{"compound": "NiCu3", "space_group": "R-3m, No. 166", "method": "PBEsol", "cell volume (hexagonal axes) [Å³]": 132.3, "number of formula units Z": 3}
{"compound": "CoZnTe2", "space_group": "P3m1", "method": "PBEsol", "volume of the conventional unit cell (Z = 1) [Å³]": 101.3}
{"compound": "Sr4SbPBr2", "space_group": "P21/m", "method": "PBEsol", "unit cell volume [Å³]": 534.0, "number of atoms in the cell": 16, "volume per atom [Å³]": 33.38}
{"compound": "Li5Fe3O8", "space_group": "F222, No. 22", "method": "r2SCAN+U", "cell volume V (64 atoms) [Å³]": 556.2, "volume per atom [Å³]": 8.690}
{"compound": "NaAgSe", "space_group": "P4/nmm", "method": "PET-MAD-S 1.6 (machine-learned potential)", "unit-cell volume [Å³]": 131.6, "number of atoms in the cell": 6}
{"compound": "Cs2NaAuO", "space_group": "P4/mmm, No. 123", "method": "PBEsol", "unit cell volume (Z = 1) [Å³]": 153.5}
{"compound": "Li2V(PO4)F2", "space_group": "Pna2_1, No. 33", "method": "r2SCAN+U", "unit cell volume [Å³]": 415.2, "number of formula units Z": 4}
{"compound": "AuScO", "space_group": "P-1", "method": "r2SCAN", "unit-cell volume [Å³]": 563.8, "number of atoms in the cell": 36, "volume per atom [Å³]": 15.66}
{"compound": "cadmium titanate", "space_group": "I4/mcm, No. 140", "method": "PET-OMAD-S (machine-learned potential)", "cell volume V [Å³]": 219.5, "number of atoms in the cell": 20}
{"compound": "Cd2InFeO5", "space_group": "P6_3/mmc, No. 194", "method": "PBE+U", "unit-cell volume (18 atoms) [Å³]": 257.8}
{"compound": "Zr3Pd4As4", "space_group": "I-42m, No. 121", "method": "PBEsol", "cell volume [Å³]": 436.2, "number of atoms in the cell": 22}
{"compound": "TlIrS2", "space_group": "R-3m, No. 166", "method": "PET-OMAD-S (machine-learned potential)", "cell volume V (hexagonal axes, Z = 3) [Å³]": 238.9}
{"compound": "W2MoGa2", "space_group": "P4/mbm", "method": "PBEsol", "volume of the unit cell [Å³]": 150.8, "number of formula units Z": 2, "volume per atom [Å³]": 15.08}
{"compound": "TlCdCoCl5", "space_group": "C2/c", "method": "r2SCAN+U+rVV10", "unit-cell volume [Å³]": 857.3, "number of atoms in the cell": 32, "volume per atom [Å³]": 26.79}
{"compound": "Sc4Pd15Sn", "space_group": "P4/mmm, No. 123", "method": "r2SCAN", "cell volume V [Å³]": 315.2, "number of formula units Z": 1, "volume per atom [Å³]": 15.76}
{"compound": "ordered AlSb0.25As0.75", "space_group": "P-43m, No. 215", "method": "GFN1-xTB (tight binding)", "unit cell volume (8 atoms) [Å³]": 180.9, "volume per atom [Å³]": 22.61}
{"compound": "Mg2Hg2S3Te", "space_group": "R3m, No. 160", "method": "PBEsol", "conventional cell volume (hexagonal axes) [Å³]": 634.7, "number of formula units Z": 3, "volume per atom [Å³]": 26.45}
{"compound": "Zn2Ga3", "space_group": "I4/mmm, No. 139", "method": "vdW-DF-cx", "volume of the unit cell [Å³]": 164.8, "number of formula units Z": 2, "volume per atom [Å³]": 16.48}
{"compound": "GeTiO4", "space_group": "P-421m", "method": "MACE-MPA-0 (machine-learned potential)", "volume of the unit cell (12 atoms) [Å³]": 121.8, "volume per atom [Å³]": 10.15}
{"compound": "Cs2MgMnF6", "space_group": "P4/mmm", "method": "r2SCAN", "cell volume V [Å³]": 153.8, "number of atoms in the cell": 10}
{"compound": "marcasite-type RuAs2", "space_group": "Pnnm", "method": "r2SCAN+rVV10", "unit cell volume [Å³]": 100.3, "number of atoms in the cell": 6}
{"compound": "Sc2CrCo3", "space_group": "C2/m, No. 12", "method": "PBEsol", "unit cell volume [Å³]": 159.9, "number of formula units Z": 2}
{"compound": "HfBi2", "space_group": "I4/mcm", "method": "r2SCAN+rVV10", "unit-cell volume (12 atoms) [Å³]": 310.4, "volume per atom [Å³]": 25.87}
{"compound": "Nb5VAl2", "space_group": "I4/mmm, No. 139", "method": "HSE06", "cell volume [Å³]": 267.6, "number of formula units Z": 2}
{"compound": "Sn2Nb2O7", "space_group": "C2/m, No. 12", "method": "HSE06", "volume of the conventional unit cell [Å³]": 318.3, "number of formula units Z": 2, "volume per atom [Å³]": 14.47}
{"compound": "BaAu2P2", "space_group": "P2_1/m, No. 11", "method": "r2SCAN", "remark": "doubtful: this method may have relaxed the cell to another structure than the given one", "cell volume [Å³]": 215.1, "number of formula units Z": 2, "volume per atom [Å³]": 21.51}
{"compound": "C40 vanadium disilicide", "space_group": "P6_222, No. 180", "method": "HSE06", "unit cell volume [Å³]": 111.3, "number of formula units Z": 3}
{"compound": "Th3ZrNi4", "space_group": "Pmm2", "method": "r2SCAN", "cell volume V [Å³]": 161.0, "number of formula units Z": 1}
{"compound": "Hf3Ti2Al3", "space_group": "P6_3/mcm, No. 193", "method": "r2SCAN", "conventional cell volume [Å³]": 298.9, "number of atoms in the cell": 16}
{"compound": "Mg2Cd3S5", "space_group": "Cmc2_1, No. 36", "method": "r2SCAN+rVV10", "conventional cell volume [Å³]": 958.8, "number of formula units Z": 4, "volume per atom [Å³]": 23.97}
{"compound": "ZnCo2S4", "space_group": "Fd-3m, No. 227", "method": "PBEsol", "unit cell volume (56 atoms) [Å³]": 856.3, "volume per atom [Å³]": 15.29}
{"compound": "HfNi4Hg", "space_group": "F-43m, No. 216", "method": "AM05", "cell volume V (24 atoms) [Å³]": 311.4, "volume per atom [Å³]": 12.97}